Simulation summary

When LiSrLaS3 (Pnma) is calculated with r2SCAN, the unit cell volume is 550.1 Å³ and the number of atoms in the cell is 24.

When AcMg2Ag4 (I4/mmm) is calculated with r2SCAN, the unit cell volume (Z = 2) is 303.5 Å³.

We ran r2SCAN on MnCo4P (Pmn21) and found that its unit cell volume (12 atoms) is 137.4 Å³.

We ran r2SCAN on NiMn2Zn (P4/mmm) and found that its unit cell volume (4 atoms) is 52.89 Å³.

We ran SevenNet-0+D3(BJ) (machine-learned potential) on GeSiO4 (P21) and found that its unit cell volume is 170.4 Å³, its number of formula units Z is 2 and its volume per atom is 14.20 Å³.

We ran r2SCAN+D4 on (HPOF2)(PF3) (P21/m) and found that its unit cell volume (Z = 2) is 265.7 Å³.

When Sr2NbN3 (C2/c) is calculated with r2SCAN+rVV10, the unit cell volume is 838.6 Å³, the number of atoms in the cell is 48 and the volume per atom is 17.47 Å³.

When ZrRuSi2 (Pmc21) is calculated with PW91, the unit cell volume is 128.8 Å³, the number of formula units Z is 2 and the volume per atom is 16.09 Å³.